Computed values

Compound  Symmetry  Theory  Result
tetragonal V2Co9Zn  P4/mmm, #123  r2SCAN  electric field gradient V_zz at V 0.44 ×10²¹ V/m²; EFG asymmetry (V) 0.00; magnitude of e²qQ/h at the V site 0.557 MHz; highest ν_NQR(V) 0.119 MHz; electric field gradient V_zz at Zn 0.68 ×10²¹ V/m²; EFG asymmetry (Zn) 0.00
orthorhombic CuMnNbS4  Imma, #74  r2SCAN  electric field gradient V_zz at Cu 1.42 ×10²¹ V/m²; EFG asymmetry (Cu) 0.85; magnitude of e²qQ/h at the Cu site 7.57 MHz; highest ν_NQR(Cu) 4.22 MHz; electric field gradient V_zz at Mn 2.03 ×10²¹ V/m²; EFG asymmetry (Mn) 0.44
orthorhombic SrAgScTe2Se  Cmcm, #63  r2SCAN+rVV10  electric field gradient V_zz at Se -3.04 ×10²¹ V/m²; EFG asymmetry (Se) 0.39
monoclinic C8H6CuN3  P2_1/c, #14  r2SCAN+rVV10  electric field gradient V_zz at Cu 16.0 ×10²¹ V/m²; EFG asymmetry (Cu) 0.35; magnitude of e²qQ/h at the Cu site 85.4 MHz; highest ν_NQR(Cu) 43.6 MHz
orthorhombic NaB3H8  Pmmn, #59  r2SCAN+rVV10  electric field gradient V_zz at Na 0.133 ×10²¹ V/m²; EFG asymmetry (Na) 0.76; magnitude of e²qQ/h at the Na site 0.335 MHz; highest ν_NQR(Na) 0.183 MHz
trigonal SrY2Se3  P-3m1, #164  r2SCAN+rVV10  electric field gradient V_zz at Sr -1.40 ×10²¹ V/m²; EFG asymmetry (Sr) 0.00; magnitude of e²qQ/h at the Sr site 10.3 MHz; highest ν_NQR(Sr) 1.72 MHz; electric field gradient V_zz at Y 0.25 ×10²¹ V/m²; EFG asymmetry (Y) 0.00
orthorhombic LiSr2NH2  Pnma, #62  r2SCAN  electric field gradient V_zz at Li 0.39 ×10²¹ V/m²; EFG asymmetry (Li) 0.94; magnitude of e²qQ/h at the Li site 0.373 MHz; highest ν_NQR(Li) 0.212 MHz; electric field gradient V_zz at N -1.78 ×10²¹ V/m²; EFG asymmetry (N) 0.69
tetragonal Tl4UTe5  I4/m, #87  r2SCAN+rVV10  electric field gradient V_zz at Tl -18.1 ×10²¹ V/m²; EFG asymmetry (Tl) 0.51
tetragonal CaB2C2  I4/mcm, #140  r2SCAN  electric field gradient V_zz at Ca -0.37 ×10²¹ V/m²; EFG asymmetry (Ca) 0.00; magnitude of e²qQ/h at the Ca site 0.369 MHz; highest ν_NQR(Ca) 0.079 MHz; electric field gradient V_zz at B 2.66 ×10²¹ V/m²; EFG asymmetry (B) 0.13
rhombohedral Mg2In2Ga15  R-3m, #166  r2SCAN  electric field gradient V_zz at Mg 0.68 ×10²¹ V/m²; EFG asymmetry (Mg) 0.00; magnitude of e²qQ/h at the Mg site 3.28 MHz; highest ν_NQR(Mg) 0.985 MHz; electric field gradient V_zz at In 4.03 ×10²¹ V/m²; EFG asymmetry (In) 0.00
NaAgNpBr6  P-31c  r2SCAN+U  electric field gradient V_zz at Br 15.0 ×10²¹ V/m²; EFG asymmetry (Br) 0.70; magnitude of e²qQ/h at the Br site 112 MHz; highest ν_NQR(Br) 60.5 MHz
CsTlAgTe2  C2/m  r2SCAN+rVV10  electric field gradient V_zz at Ag 6.79 ×10²¹ V/m²; EFG asymmetry (Ag) 0.35
monoclinic Ba4SnI4  C2/m, #12  r2SCAN+rVV10  electric field gradient V_zz at Sn 3.03 ×10²¹ V/m²; EFG asymmetry (Sn) 0.37
orthorhombic Ca3Rh2Ge2  Pbcm, #57  r2SCAN  electric field gradient V_zz at Rh -11.0 ×10²¹ V/m²; EFG asymmetry (Rh) 0.63
Ca2Pt3AgAl4  P-4m2  r2SCAN  electric field gradient V_zz at Ca 1.41 ×10²¹ V/m²; EFG asymmetry (Ca) 0.28; magnitude of e²qQ/h at the Ca site 1.39 MHz; highest ν_NQR(Ca) 0.295 MHz; electric field gradient V_zz at Ag 8.24 ×10²¹ V/m²; EFG asymmetry (Ag) 0.00
trigonal InNbSeS  P3m1, #156  r2SCAN  electric field gradient V_zz at In 3.34 ×10²¹ V/m²; EFG asymmetry (In) 0.00; magnitude of e²qQ/h at the In site 62.3 MHz; highest ν_NQR(In) 10.4 MHz; electric field gradient V_zz at Nb -4.83 ×10²¹ V/m²; EFG asymmetry (Nb) 0.00
NiSnF6  C2/m  r2SCAN+U  electric field gradient V_zz at Ni 0.29 ×10²¹ V/m²; EFG asymmetry (Ni) 0.58; magnitude of e²qQ/h at the Ni site 1.13 MHz; highest ν_NQR(Ni) 0.593 MHz; electric field gradient V_zz at Sn -0.42 ×10²¹ V/m²; EFG asymmetry (Sn) 0.85
tetragonal Sc2In3  P4/m, #83  r2SCAN  electric field gradient V_zz at Sc -1.19 ×10²¹ V/m²; EFG asymmetry (Sc) 0.07; magnitude of e²qQ/h at the Sc site 6.31 MHz; highest ν_NQR(Sc) 1.35 MHz
MgIrB  P6222  r2SCAN  electric field gradient V_zz at B 1.19 ×10²¹ V/m²; EFG asymmetry (B) 0.49; magnitude of e²qQ/h at the B site 1.17 MHz; highest ν_NQR(B) 0.605 MHz
PbAlIrO6  P-31c  r2SCAN  electric field gradient V_zz at Pb -7.31 ×10²¹ V/m²; EFG asymmetry (Pb) 0.00; electric field gradient V_zz at Al 0.40 ×10²¹ V/m²; EFG asymmetry (Al) 0.00; magnitude of e²qQ/h at the Al site 1.41 MHz; highest ν_NQR(Al) 0.423 MHz
tetragonal Mg5Pt4Sn  P4/mmm, #123  r2SCAN  electric field gradient V_zz at Sn -7.65 ×10²¹ V/m²; EFG asymmetry (Sn) 0.00
trigonal TlInF6  P-31c, #163  r2SCAN  electric field gradient V_zz at F 13.0 ×10²¹ V/m²; EFG asymmetry (F) 0.31
rhombohedral Rh3Te8  R-3, #148  r2SCAN+rVV10  electric field gradient V_zz at Rh -4.22 ×10²¹ V/m²; EFG asymmetry (Rh) 0.77
orthorhombic MgCu5Zn2  Immm, #71  r2SCAN  electric field gradient V_zz at Mg -0.60 ×10²¹ V/m²; EFG asymmetry (Mg) 0.79; magnitude of e²qQ/h at the Mg site 2.90 MHz; highest ν_NQR(Mg) 0.794 MHz; electric field gradient V_zz at Zn 4.40 ×10²¹ V/m²; EFG asymmetry (Zn) 0.29